When BaPdZnIn (R3m) is calculated with r2SCAN, the worst-axis ρ0λ is 62.4 ×10⁻¹⁶ Ω m². We ran HSE06+SOC on conduction electrons in Y6SeO12 (No. 148) and found that its max. power factor/τ (T = 300 K) is 3.9 ×10¹⁰ W/(m K² s), its max. power factor/τ (T = 600 K) is 10 ×10¹⁰ W/(m K² s) and its max. power factor/τ (T = 900 K) is 17 ×10¹⁰ W/(m K² s). We ran r2SCAN+rVV10 shifted to the HSE06 gap on Ca3TeS2 (No. 71) and found that its long-wavelength refractive index is 2.26, its high-frequency dielectric constant ε∞ is 5.12, its refractive index n (λ = 589 nm) is 2.38, its double refraction at long wavelengths is 0.014, its birefringence at a wavelength of 589 nm is 0.029 and its direct absorption edge (α = 1 μm⁻¹) is 2.91 eV. When CsCu2P (No. 141) is calculated with r2SCAN, the ρ_calc is 4.027 g/cm3, the mean distance to the closest neighbouring atom is 2.544 Å, the a-axis length is 7.513 Å, the c-axis length is 8.504 Å and the mean distance between the copper site and the 2 closest atoms is 2.158 Å. When a chlorine dopant on an oxygen site in YGG (yttrium gallium garnet) (defect formation energy minimized over growth conditions) is calculated with r2SCAN with HSE06 band edges, the E_form (EF at midgap) is 1.33 eV. We ran r2SCAN on Zr3Bi (No. 123) and found that its main component Vzz of the EFG tensor at Bi is -9.14 ×10²¹ V/m², its Bi quadrupolar asymmetry parameter ηQ is 0.00, its magnitude of the Bi quadrupole coupling constant is 93.3 MHz and its max. NQR freq. (Bi) is 15.6 MHz. When MnGa (No. 141) is calculated with r2SCAN, the calculated electronic band gap is 0.00 eV. We ran r2SCAN on Sr2RhC2 (P-3m1) and found that its unscreened Drude plasma frequency ħω_p is 2.88 eV, its minimum unscreened plasma energy over polarizations is 1.84 eV, its lowest bulk plasmon energy is 3.19 eV, its interband transition threshold is 0.69 eV, its width of the transparent region above the plasmon frequency is 0.00 eV and its solar absorptivity of the opaque material is 63 %.